Q: What does r2SCAN+rVV10 give for orthorhombic HfCuTlSe3 (#63)?
A: The formation energy is -0.99 eV per atom.

Task: estimate the r2SCAN result for the trigonal Al3Sr3Ge2SbO14 (10-10) surface (#150) (top layer O, then Sr).
Answer: filled surface states above valence top 1.20 eV and tensile surface stress averaged over directions -1.0 N/m

Task: estimate the r2SCAN result for cubic PbSrBa (#216) (remark: without LO-TO splitting).
Answer: highest zone-center phonon frequency 93 cm⁻¹

Task: estimate the r2SCAN result for tetragonal Ca2SrAsN (#123).
Answer: hole mass (in the ab plane) 0.64 m_e and hole mass (along c) 0.17 m_e

Q: What does r2SCAN+rVV10 give for monoclinic CrPSe3S (#12)?
A: The isochoric specific heat at 298 K is 0.380 J/(g K).

Task: estimate the r2SCAN result for 21R-carborundum.
Answer: strongest infrared line 800 cm-1, strongest infrared line's intensity 1691 km/mol, total infrared intensity 2583 km/mol and highest polar longitudinal frequency 978 cm-1
As measured, SiC (zincblende, F-43m) has a zone-centre LO phonon of 962 cm⁻¹ (298 K).

Task: estimate the r2SCAN result for substitutional Cl on the S site (site 2 of 3) in wurtz-stannite Cu2MgSiS4 (1 in 16).
Answer: net spin moment of the cell 1 μB and largest spin moment on one atom 0.281 μB

Q: What does r2SCAN give for orthorhombic Fe3Sr2O3Se2 (#55) (at 300 K)?
A: The median speed (heat carriers along the best direction) is 2.2 km/s and the median lifetime (heat carriers along the best direction) is 2.9 ps.

Q: What does PBEsol give for substitutional In on the Ge site in tetragonal AlCo2Ge (#123) (1 in 8) (remark: doubtful: the cells may be in different spin or electronic states, so their differences needn't come from the stated change)?
A: The density of states within about 0.4 eV of the Fermi level is 0.517 states/eV per atom.

Q: What does r2SCAN give for tetragonal CaCm2S4 (#122)?
A: The hole mass (in the ab plane) is 0.43 m_e and the hole mass (along c) is 2.9 m_e.

Q: What does r2SCAN give for Li(O2)4 (R-3m)?
A: The shear modulus is 11.2 GPa, the Young's modulus is 28.2 GPa, the Poisson ratio is 0.26, the density is 2.05 g/cm³, the hydrostatic bulk modulus is 19.1 GPa and the universal anisotropy index is 0.38.

Q: What does r2SCAN give for CaTaGe3 (P63/mmc)?
A: The states at Fermi level with spin-orbit coupling is 0.23 per eV per atom.